2H-SnS2, (0001) plane strained biaxially by +0.8%
functional: PBE+D3(BJ)
a-axis length: 3.697 Å
length of lattice vector c: 5.741 Å
density ρ: 4.467 g/cm3
mean distance to the closest neighbouring atom: 2.591 Å
distance from sulfur to the closest atom in its first coordination shell: 2.591 Å
largest S–ligand distance in the first coordination shell: 2.591 Å
observed: unstrained SnS2 (CdI2 type, P-3m1): a = 3.639, c = 5.884 Å; unstrained SnS2 (hexagonal, P-3m1): density = 4.5 g/cm³

Li in Im-3m, no. 229, pressure: 3 GPa
functional: GGA-PBEsol
a-axis length: 3.240 Å
density ρ: 0.677 g/cm3
mean distance to the closest neighbouring atom: 2.806 Å
distance from lithium to the closest atom in its first coordination shell: 2.806 Å
largest Li–ligand distance in the first coordination shell: 2.806 Å
ΔV/V: -15.40 %
observed: Li (Im-3m) at ambient pressure: a = 3.51 Å, density = 0.53 g/cm³

K2S in Fm-3m, at 4 GPa
functional: GGA-PBEsol
a-axis length: 6.974 Å
density ρ: 2.159 g/cm3
mean distance to the closest neighbouring atom: 3.020 Å
distance from potassium to the closest atom in its first coordination shell: 3.020 Å
largest K–ligand distance in the first coordination shell: 3.020 Å
ΔV/V: -13.19 %
observed: K2S (fluorite, Fm-3m) at ambient pressure: a = 7.39 Å (X-ray diffraction), density = 1.8 g/cm³ (X-ray)

cubic BaF2
functional: GGA-PBEsol
a-axis length: 6.131 Å
density ρ: 5.054 g/cm3
mean distance to the closest neighbouring atom: 2.655 Å
mean F–neighbor distance (4 nearest neighbors): 2.655 Å
observed: a = 6.2 Å (cF12), density = 4.89 g/cm³ (printed as specific gravity)